compound; space group; case; method; remark; result
W₄ReMo₃Sn₄; Amm2; (100) in-plane biaxial strain of -1.5%; PBEsol; -; V/N 18 A^3/atom
CuIrO₄; Cmmm; -; r2SCAN; -; "bulk-to-shear modulus ratio 2.44; longitudinal wave velocity 6.12 km/s; transverse speed of sound 3.15 km/s; Debye velocity 3.53 km/s; Debye temperature (ΘD) 485 K; minimum phonon thermal conductivity 1.5 W/(m·K)"
ZnIn₂GeO₆; R3; -; r2SCAN; -; "bulk-to-shear modulus ratio 2.33; longitudinal wave velocity 5.89 km/s; transverse speed of sound 3.08 km/s; Debye velocity 3.44 km/s; Debye temperature (ΘD) 458 K; minimum phonon thermal conductivity 1.3 W/(m·K)"
NaAg₄F₇; P1; -; r2SCAN; -; "AFM ordering temperature (TN) 17 K; magnetic ordering temperature in the mean-field approximation 157 K; θCW -161 K; magnon bandwidth 49 meV; maximum magnon propagation speed 20 km/s; minimum magnon velocity v_min 4.4 km/s"
YbIn₂O₄; C2/m; +1.5% [0001]/[11̄00] shear strain; r2SCAN; -; electron band mass 0.26 mₑ
M-type YTaO₄; -; holes; r²SCAN + SOC; -; "thermoelectric power at 600 K and a carrier density of 1e+18 cm⁻³ 735 μV K⁻¹; thermoelectric power at 600 K and a carrier density of 1e+19 cm⁻³ 537 μV K⁻¹; thermoelectric power at 600 K and a carrier density of 1e+20 cm⁻³ 342 μV K⁻¹; thermoelectric power at 600 K and a carrier density of 1e+21 cm⁻³ 163 μV K⁻¹"
Lu₃ScB₈; P6/mmm; -; PBEsol; -; lowest optical phonon frequency at Γ (imaginary shown as negative) 140.7 cm^-1
VBrF₂; I4₁/amd; -; r²SCAN+U; not an altermagnet; "degree of spin polarisation of a current flowing in the best direction 0.00 %; max. AM spin splitting 0.00 eV; average altermagnetic spin splitting 0.000 eV"